Calculated properties

BiGaSe2 in C2/c, no. 15 by PBEsol → volume 25.3 Å³/atom
CaGa5Pd in P4/mmm, no. 123 by r2SCAN → volume 18.5 Å³/atom
La2O7Ti2 in C2/m, no. 12 by PBEsol → lowest optical phonon at the zone centre (negative if imaginary) 77.84 cm⁻¹, mean electronic relative permittivity 4.194, long-wavelength refractive index (mean over directions) 2.048
Cs2F6KMo in Fm-3m, no. 225 by HSE06 → calculated least direct gap 4.50 eV
Ca2IN in P6_3/mmc, no. 194 by PBEsol (remark: without LO-TO splitting) → highest zone-center phonon frequency 463 cm-1
MgN2O6 (110) surface in Pa-3, no. 205, outermost layer half a layer of O, subsurface half a layer of O and NO, from the bulk band edges by HSE06 → surface electron affinity 3.56 eV
Zr6CuAl2 in P-62m by r2SCAN → field gradient Vzz (Cu) 6.88 ×10²¹ V/m², field gradient's asymmetry (Cu) 0.00, quadrupole coupling size (Cu) 36.6 MHz, highest NQR line (Cu) 18.3 MHz, field gradient Vzz (Al) 3.18 ×10²¹ V/m², field gradient's asymmetry (Al) 0.00
Co4CuNi4Ru in P2/m, no. 10 by LDA → calculated band gap 0.00 eV
Rb2Rh3S4 in Fmmm, no. 69 by r2SCAN shifted to the HSE06 gap → calculated onset above band gap 0.62 eV, onset of direct absorption at 10 per μm 2.44 eV, direct absorption at 589 nm 2.4 per μm, efficiency of an ideal solar cell 0.5 μm thick by direct absorption 13.5 %
ordered Mg0.5Cd0.5O in I-42d, no. 122 by r2SCAN (remark: signs depend on the cell's orientation) → ions' part of the Pockels coefficient (r41) 0.63 pm/V, ions' part of the Pockels coefficient (r63) 0.56 pm/V
Ca3O7Ti2 in Cmcm, no. 63 by r2SCAN → field gradient Vzz (Ti) -1.43 ×10²¹ V/m², field gradient's asymmetry (Ti) 0.97, quadrupole coupling size (Ti) 8.55 MHz, highest NQR line (Ti) 1.65 MHz
Al2O3 in Cm, no. 8, neutral Al-site vacancy, 30-atom cell by LAK → net spin moment of the cell 3 μB, largest spin moment on one atom 0.804 μB
amorphous As16Te58Se26 by r2SCAN+rVV10 (remark: a learned potential made the glass) → harmonic heat capacity (500 K) 0.232 J/(g K), harmonic heat capacity (600 K) 0.232 J/(g K)
AlTeBr in C2/m by r2SCAN+rVV10 → mean Bader charge (Al) 2.12 e, mean Bader charge (Te) -1.32 e, mean Bader charge (Br) -0.79 e
Ge3Ti2 (150) surface in Cmce, no. 64 by r2SCAN → surface energy 1.35 J/m2
Ag2Ga5Mg12 in C2/m, no. 12 by r2SCAN → resistivity times mean free path along worst axis 25.7 ×10⁻¹⁶ Ω m²
NaGeAsSe3 in P21/m by r2SCAN+rVV10 shifted to the HSE06 gap → refractive index at 589 nm (perpendicular to the bc plane) 3.62, refractive index at 589 nm (along c) 4.52, refractive index at 589 nm (along b) 5.23
AgTa in P4/mmm, no. 123 by PBEsol → elastic constant C13 159.0 GPa, elastic constant C33 215.5 GPa, elastic constant C44 98.73 GPa, Poisson's ratio (Hill average) 0.382, longitudinal speed of sound in a polycrystal 4.102 km/s, transverse speed of sound in a polycrystal 1.790 km/s
CuGa3Si2Y3 in P-62m, no. 189 by r2SCAN → mean interband ε2 from 800 to 2500 nm 32
BaMnO7P2 in P-1, no. 2 by r2SCAN+U and HSE06 → static dielectric constant 8.9
CsF6LaTl2 in R3, no. 146 by HSE06 → calculated least direct gap 5.62 eV, calculated band gap with spin-orbit coupling 5.30 eV, calculated least direct gap with spin-orbit coupling 5.45 eV
ordered RbHg0.5Cd0.5F3 in Fm-3m, no. 225 by r2SCAN → calculated band gap 2.34 eV
ordered W0.5Mo0.5TeSe in P3m1, no. 156 by r2SCAN shifted to the HSE06 gap+SOC → calculated onset above band gap 0.88 eV, onset of direct absorption at 10 per μm 1.66 eV, direct absorption at 589 nm 24 per μm, efficiency of an ideal solar cell 0.5 μm thick by direct absorption 5.4 %
Al2AsB2P3 in P3m1, no. 156 by PET-OMat-S (machine-learned potential) → lowest optical phonon at the zone centre (negative if imaginary) 89.91 cm⁻¹